Computed values

| Compound | Space group | Functional | Remark | Result |
|---|---|---|---|---|
| tetragonal LiCuAl2S4 | I-4, tetragonal | DFT-HSE06 | - | V/N 19.1 Å³/atom |
| monoclinic Ta2O5 | Cm, monoclinic | DFT-r2SCAN | signs depend on the cell's orientation | linear EO (Pockels) coefficient r23 0.69 pm/V; linear EO (Pockels) coefficient r42 0.64 pm/V; linear EO (Pockels) coefficient r53 0.13 pm/V; linear EO (Pockels) coefficient r31 -0.06 pm/V |
| orthorhombic ZrSi2 | Pnma, orthorhombic | DFT-r2SCAN | - | elastic stiffness C11 194 GPa; elastic stiffness C12 93.6 GPa; elastic stiffness C13 26.2 GPa; elastic stiffness C22 269 GPa; elastic stiffness C23 66.8 GPa; elastic stiffness C33 255 GPa |
| R-3m NaScO2 (0001) with a R-3m PtCoO2 (01-12) overlayer | - | r2SCAN+rVV10 with HSE06 band edges | this method failed a lab check: a barrier's change between two metals on one substrate | Schottky barrier to the conduction band 4.99 eV; Schottky barrier to the valence band 0.799 eV |